r2SCAN meta-GGA gives lead orthosilicate (C2/c, no. 15) a mean Bader atomic volume of lead of 24.0 Å3, a mean Bader atomic volume of silicon of 2.8 Å3 and a mean Bader atomic volume of oxygen of 15.5 Å3.

r2SCAN meta-GGA gives NaCdAs (Pnma) a mean Bader atomic volume of sodium of 9.9 Å3, a mean Bader atomic volume of cadmium of 23.1 Å3 and a mean Bader atomic volume of arsenic of 34.9 Å3.

r2SCAN meta-GGA predicts that La2WO6 (P21/c, no. 14) has a mean Bader atomic volume of lanthanum of 18.7 Å3, a mean Bader atomic volume of tungsten of 8.4 Å3 and a mean Bader atomic volume of oxygen of 15.2 Å3.

r2SCAN meta-GGA predicts that HfRhIr (P63/mmc) has a mean Bader atomic volume of hafnium of 11.6 Å3, a mean Bader atomic volume of rhodium of 16.8 Å3 and a mean Bader atomic volume of iridium of 19.1 Å3.

r2SCAN meta-GGA predicts that NbCo5Al4 (P4/mmm, no. 123) has a mean Bader atomic volume of niobium of 13.8 Å3, a mean Bader atomic volume of cobalt of 17.1 Å3 and a mean Bader atomic volume of aluminum of 5.2 Å3.

r2SCAN+rVV10 predicts that GaTeF (Pm, no. 6) has a mean Bader atomic volume of gallium of 15.4 Å3, a mean Bader atomic volume of tellurium of 36.3 Å3 and a mean Bader atomic volume of fluorine of 16.5 Å3.

r2SCAN meta-GGA predicts that CuGa4Al (I4/mcm) has a mean Bader atomic volume of copper of 15.2 Å3, a mean Bader atomic volume of gallium of 18.0 Å3 and a mean Bader atomic volume of aluminum of 11.3 Å3.

r2SCAN meta-GGA predicts that Hf6Ga2B (P-62m) has a mean Bader atomic volume of hafnium of 17.5 Å3, a mean Bader atomic volume of gallium of 22.8 Å3 and a mean Bader atomic volume of boron of 16.2 Å3.

r2SCAN meta-GGA predicts that Hf3In (I4/mmm, no. 139) has a mean Bader atomic volume of hafnium of 20.3 Å3 and a mean Bader atomic volume of indium of 26.3 Å3.

r2SCAN meta-GGA predicts that Bi2(AsO5)(OH) (Cm) has a mean Bader atomic volume of bismuth of 18.9 Å3, a mean Bader atomic volume of hydrogen of 2.1 Å3, a mean Bader atomic volume of arsenic of 6.6 Å3 and a mean Bader atomic volume of oxygen of 13.5 Å3.

r2SCAN meta-GGA predicts that Rb4PoO4 (P-1, no. 2) has a mean Bader atomic volume of rubidium of 27.2 Å3, a mean Bader atomic volume of polonium of 24.2 Å3 and a mean Bader atomic volume of oxygen of 19.1 Å3.

r2SCAN meta-GGA predicts that Sr2MgAu2 (P4/mbm, no. 127) has a mean Bader atomic volume of strontium of 20.3 Å3, a mean Bader atomic volume of magnesium of 20.7 Å3 and a mean Bader atomic volume of gold of 39.6 Å3.

r2SCAN meta-GGA predicts that MgAg4Zn3 (P4/mmm) has a mean Bader atomic volume of magnesium of 5.8 Å3, a mean Bader atomic volume of silver of 20.1 Å3 and a mean Bader atomic volume of zinc of 13.9 Å3.

r2SCAN meta-GGA gives FrRbSeO3 (P-3m1) a mean Bader atomic volume of francium of 39.4 Å3, a mean Bader atomic volume of rubidium of 26.2 Å3, a mean Bader atomic volume of selenium of 20.4 Å3 and a mean Bader atomic volume of oxygen of 18.0 Å3.

r2SCAN meta-GGA predicts that FeCo4 (R-3m, no. 166) has a mean Bader atomic volume of iron of 10.7 Å3 and a mean Bader atomic volume of cobalt of 11.3 Å3.

r2SCAN+rVV10 gives Ba2AlSe4 (P21/m) a mean Bader atomic volume of barium of 26.9 Å3, a mean Bader atomic volume of aluminum of 6.2 Å3 and a mean Bader atomic volume of selenium of 36.9 Å3.